HfZrTiPd4As4 (Pm) | DFT-r2SCAN | convex hull distance ΔE$_{hull}$ 6 meV/atom | E$_{coh}$ per atom 4.90 eV atom⁻¹ | N(E$_F$) 0.10 per eV per atom | unenhanced Sommerfeld coefficient γ 2.8 mJ/(mol K²) | density 8.97 g/cm3 | SOC-corrected formation energy -0.845 eV atom⁻¹
monoclinic NiPtSn intermetallic (P2$_1$/m, No. 11) | DFT-r2SCAN | convex hull distance ΔE$_{hull}$ 108 meV/atom | E$_{coh}$ per atom 4.83 eV atom⁻¹ | N(E$_F$) 0.53 per eV per atom | unenhanced Sommerfeld coefficient γ 3.78 mJ/(mol K²) | density 13.21 g/cm3 | SOC-corrected formation energy -0.271 eV atom⁻¹
hexagonal CePdSn intermetallic (P$\bar{6}$2m, No. 189) | DFT-r2SCAN | convex hull distance ΔE$_{hull}$ 0.0 meV/atom | E$_{coh}$ per atom 4.71 eV atom⁻¹ | N(E$_F$) 0.31 per eV per atom | unenhanced Sommerfeld coefficient γ 2.19 mJ/(mol K²) | density 8.66 g/cm3 | SOC-corrected formation energy -0.913 eV atom⁻¹
rhombohedral ScCo$_3$Si$_7$ (scandium cobalt silicide) (R$\bar{3}$c, No. 167) | DFT-r2SCAN | convex hull distance ΔE$_{hull}$ 35 meV/atom | E$_{coh}$ per atom 5.08 eV atom⁻¹ | N(E$_F$) 0.16 per eV per atom | unenhanced Sommerfeld coefficient γ 4.1 mJ/(mol K²) | density 4.97 g/cm3
rhombohedral AgZnAl$_2$ intermetallic (R$\bar{3}$m, No. 166) | DFT-r2SCAN | convex hull distance ΔE$_{hull}$ 28 meV/atom | E$_{coh}$ per atom 2.88 eV atom⁻¹ | N(E$_F$) 0.26 per eV per atom | unenhanced Sommerfeld coefficient γ 2.44 mJ/(mol K²) | density 5.91 g/cm3
tetragonal ScMg$_2$Pt$_3$ intermetallic (P4/mmm, No. 123) | DFT-r2SCAN | convex hull distance ΔE$_{hull}$ 7 meV/atom | E$_{coh}$ per atom 5.14 eV atom⁻¹ | N(E$_F$) 0.29 per eV per atom | unenhanced Sommerfeld coefficient γ 4.08 mJ/(mol K²) | density 11.55 g/cm3 | SOC-corrected formation energy -1.022 eV atom⁻¹
tetragonal Hf$_4$NiSi (hafnium nickel silicide) (I422, No. 97) | DFT-r2SCAN | convex hull distance ΔE$_{hull}$ 54 meV/atom | E$_{coh}$ per atom 6.30 eV atom⁻¹ | N(E$_F$) 0.98 per eV per atom | unenhanced Sommerfeld coefficient γ 13.86 mJ/(mol K²) | density 12.14 g/cm3 | SOC-corrected formation energy -0.513 eV atom⁻¹
La2Fe5Si4 (Fmmm) | DFT-r2SCAN | convex hull distance ΔE$_{hull}$ 127 meV/atom | E$_{coh}$ per atom 4.88 eV atom⁻¹ | N(E$_F$) 0.29 per eV per atom | unenhanced Sommerfeld coefficient γ 7.6 mJ/(mol K²) | density 6.04 g/cm3